Computed values

| formula | functional | remark | thermal conductivity at 300 K from Allen-Feldman theory [W/(m·K)] | thermal diffusivity κ/(ρc) at 300 K [mm²/s] |
|---|---|---|---|---|
| amorphous Sn₂₅.₅In₉.₄O₆₅.₁ | r²SCAN+rVV10 | a learned potential made the glass; this method failed its lab check; its conductivities tend to be low | 0.831 | 0.334 |
| amorphous InGaZnO₄ | r²SCAN+rVV10 | a learned potential made the glass; this method failed its lab check; its conductivities tend to be low | 0.783 | 0.302 |
| amorphous germanium-arsenic-tellurium-selenium (44 at.% Ge, 8 at.% As, 17 at.% Te and 31 at.% Se) | r²SCAN+rVV10 | a learned potential made the glass; this method failed its lab check; its conductivities tend to be low | 0.182 | 0.128 |
| amorphous boron-carbon-nitrogen (18 at.% B, 65 at.% C and 17 at.% N, mass density 2.546 g cm⁻³) | r²SCAN+rVV10 | a learned potential made the glass; this method failed its lab check; its conductivities tend to be low | 1.89 | 0.952 |
| amorphous Hf₃₃Zr₃.₅Sc₂.₃O₃₀.₆N₃₀.₆ | r²SCAN+rVV10 | a learned potential made the glass; this method failed its lab check; its conductivities tend to be low | 0.822 | 0.334 |
| amorphous Ge26Sb13As5Se56 | r²SCAN+rVV10 | a learned potential made the glass; this method failed its lab check; its conductivities tend to be low | 0.157 | 0.117 |
| amorphous H50B20N18C12 at 2.376 g/cm³ | r²SCAN+rVV10 | a learned potential made the glass; the glass is under strong stress; this method failed its lab check; its conductivities tend to be low | 1.50 | 0.632 |
| amorphous germanium-antimony-selenium (35 at.% Ge, 21 at.% Sb and 44 at.% Se) | r²SCAN+rVV10 | a learned potential made the glass; this method failed its lab check; its conductivities tend to be low | 0.177 | 0.127 |